{"compound": "Ni₄BP", "space_group": "C2/c, #15", "method": "r²SCAN", "Ni 3d partial density of states at the Fermi level per eV per Ni atom": 0.54, "B 2p partial density of states at the Fermi level per eV per B atom": 0.24, "P 3p partial density of states at the Fermi level per eV per P atom": 0.29}
{"compound": "Mg₅NiAg₄", "space_group": "P4/mmm, #123", "method": "r²SCAN", "Ni 3d partial density of states at the Fermi level per eV per Ni atom": 0.73, "Ag 4d partial density of states at the Fermi level per eV per Ag atom": 0.028}
{"compound": "TaGe2", "space_group": "I4/mmm", "method": "r²SCAN", "Ta 5d partial density of states at the Fermi level per eV per Ta atom": 0.48, "Ge 4s partial density of states at the Fermi level per eV per Ge atom": 0.018, "Ge 4p partial density of states at the Fermi level per eV per Ge atom": 0.11}
{"compound": "SrMnRhP₂", "space_group": "I4̄m2, #119", "method": "r²SCAN", "Sr 4d partial density of states at the Fermi level per eV per Sr atom": 0.20, "Mn 3d partial density of states at the Fermi level per eV per Mn atom": 0.46, "Rh 4d partial density of states at the Fermi level per eV per Rh atom": 0.55, "P 3p partial density of states at the Fermi level per eV per P atom": 0.29}
{"compound": "Ag5Al3", "space_group": "P-1", "method": "r²SCAN", "Ag 4d partial density of states at the Fermi level per eV per Ag atom": 0.045, "Al 3p partial density of states at the Fermi level per eV per Al atom": 0.33}
{"compound": "BaAgAu4Sn2", "space_group": "R-3m", "method": "r²SCAN", "Ba 5d partial density of states at the Fermi level per eV per Ba atom": 0.24, "Ag 4d partial density of states at the Fermi level per eV per Ag atom": 0.035, "Au 5d partial density of states at the Fermi level per eV per Au atom": 0.060, "Sn 5s partial density of states at the Fermi level per eV per Sn atom": 0.073, "Sn 5p partial density of states at the Fermi level per eV per Sn atom": 0.38}
{"compound": "Ca₃Mg₇Zn₄", "space_group": "C2/m, #12", "method": "r²SCAN", "Ca 3d partial density of states at the Fermi level per eV per Ca atom": 0.81, "Zn 3d partial density of states at the Fermi level per eV per Zn atom": 0.005}
{"compound": "Th3CmO8", "space_group": "R-3m", "method": "r²SCAN", "Th 6d partial density of states at the Fermi level per eV per Th atom": 0.007, "Th 5f partial density of states at the Fermi level per eV per Th atom": 0.010, "Cm 6d PDOS at E_F (states/eV/Cm atom)": 0.028, "Cm 5f PDOS at E_F (states/eV/Cm atom)": 0.65, "O 2p partial density of states at the Fermi level per eV per O atom": 0.12}
{"compound": "SnMoO₄", "space_group": "I4₁md, #109", "method": "r²SCAN", "Sn 5s partial density of states at the Fermi level per eV per Sn atom": 0.006, "Sn 5p partial density of states at the Fermi level per eV per Sn atom": 0.008, "Mo 4d partial density of states at the Fermi level per eV per Mo atom": 0.48, "O 2p partial density of states at the Fermi level per eV per O atom": 0.053}
{"compound": "Co₆Zn₅Ge", "space_group": "P2/m, #10", "method": "r²SCAN", "Co 3d partial density of states at the Fermi level per eV per Co atom": 0.32, "Zn 3d partial density of states at the Fermi level per eV per Zn atom": 0.009, "Ge 4s partial density of states at the Fermi level per eV per Ge atom": 0.043, "Ge 4p partial density of states at the Fermi level per eV per Ge atom": 0.25}
{"compound": "NbVB₃", "space_group": "Cmcm, #63", "method": "r²SCAN", "Nb 4d partial density of states at the Fermi level per eV per Nb atom": 0.52, "V 3d partial density of states at the Fermi level per eV per V atom": 1.00, "B 2p partial density of states at the Fermi level per eV per B atom": 0.075}
{"compound": "CaPd₂Al₂", "space_group": "P4/nmm, #129", "method": "r²SCAN", "Ca 3d partial density of states at the Fermi level per eV per Ca atom": 0.40, "Pd 4d partial density of states at the Fermi level per eV per Pd atom": 0.23, "Al 3p partial density of states at the Fermi level per eV per Al atom": 0.56}
{"compound": "NbNi₁₅Al₄", "space_group": "P4/mmm, #123", "method": "r²SCAN", "Nb 4d partial density of states at the Fermi level per eV per Nb atom": 0.19, "Ni 3d partial density of states at the Fermi level per eV per Ni atom": 0.51, "Al 3p partial density of states at the Fermi level per eV per Al atom": 0.12}
{"compound": "Ba₂LaTi₃O₉", "space_group": "Cmmm, #65", "method": "r2SCAN+U", "Ba 5d partial density of states at the Fermi level per eV per Ba atom": 0.020, "La 5d partial density of states at the Fermi level per eV per La atom": 0.033, "La 4f partial density of states at the Fermi level per eV per La atom": 0.039, "Ti 3d partial density of states at the Fermi level per eV per Ti atom": 0.66, "O 2p partial density of states at the Fermi level per eV per O atom": 0.020}
{"compound": "BaMgGa₂", "space_group": "Pnma, #62", "method": "r²SCAN", "Ba 5d partial density of states at the Fermi level per eV per Ba atom": 0.61, "Ga 4s partial density of states at the Fermi level per eV per Ga atom": 0.024, "Ga 4p partial density of states at the Fermi level per eV per Ga atom": 0.69}
{"compound": "Sc₂Rh₃Si", "space_group": "P6₃/mmc, #194", "method": "r²SCAN", "Sc 3d partial density of states at the Fermi level per eV per Sc atom": 0.40, "Rh 4d partial density of states at the Fermi level per eV per Rh atom": 0.42, "Si 3p partial density of states at the Fermi level per eV per Si atom": 0.43}